Computed values

Zn2InCrS5 (Pc) was studied in r2SCAN+rVV10, where its volume of the conventional unit cell equals 743.0 Å³, its number of formula units Z equals 4 and its volume per atom equals 20.64 Å³.